{"compound": "YScO3(001) [Pnma]/Au(110) [Fm-3m]", "method": "r²SCAN+rVV10", "remark": "this method missed its lab check", "electronic permittivity of the film along the normal": 4.44}
{"compound": "ZrSiO4(100) [I4_1/amd]/TaC(100) [Fm-3m]", "method": "r²SCAN+rVV10", "remark": "this method missed its lab check", "electronic permittivity of the film along the normal": 3.83}
{"compound": "Pca21 ZrO2(100) on Fm-3m Ni(100)", "method": "r²SCAN+rVV10", "remark": "this method missed its lab check", "electronic permittivity of the film along the normal": 4.90}
{"compound": "BeO(10-10) [P6_3mc]/TiN(100) [Fm-3m]", "method": "r²SCAN+rVV10", "remark": "this method missed its lab check", "electronic permittivity of the film along the normal": 2.95}